Computed values

Q: What does DFT (r2SCAN) give for hexagonal InVSe2 (No. 187) (+2.25% shear strain between [0001] and [1-100])?
A: The wavenumber of the lowest-lying optical phonon at the Brillouin zone centre (negative if imaginary) is 22.68 cm⁻¹.

Task: estimate the r2SCAN+rVV10 result for a film of SiO2(001) (P43212) on orthorhombic Ag2O3(010).
Answer: minimum atom–atom distance between film and substrate 1.64 Å

Q: What does r2SCAN+rVV10 give for monoclinic K4AgPu3S8 (No. 12)?
A: The calculated full band gap of the gapped spin channel is 2.00 eV.

Q: What does r2SCAN+rVV10 shifted to the HSE06 gap give for monoclinic K2Cu2GeBr6 (No. 12)?
A: The refractive index (589 nm, 7° from c) is 2.19, the RI at 589 nm (along b) is 2.23 and the refractive index at 589 nm nearly normal to the bc plane is 2.34.

Q: What does DFT (r2SCAN) give for Cr2CoP3 (Pm)?
A: The total magnetic moment per atom is 0.00 μB/atom.

Q: What does r2SCAN+rVV10 give for trigonal Sr3PoSe2 (No. 164)?
A: The ab-plane effective electron mass is 0.38 m_0 and the effective electron mass in the c direction is 0.40 m_0.

Task: estimate the PET-OMat-S (machine-learned potential) result for CsIrSe2 (R3m).
Answer: E_f -0.58 eV per atom

Q: What does r2SCAN with HSE06 band edges give for a missing Cu atom in monoclinic SrCuInS3 (No. 11) (in the growth that favours it most) (remark: further charges may be stable)?
A: The formation energy at the VBM for charge state -1 is 0.61 eV.